First-principles data

At the r2SCAN+rVV10 level, ScPtSb(110) (F-43m) on an InS(100) (Pnnm) substrate shows a work of separation of 1.24 J/m², a shortest distance across of 2.53 Å and an interface dipole of -1.22 eV.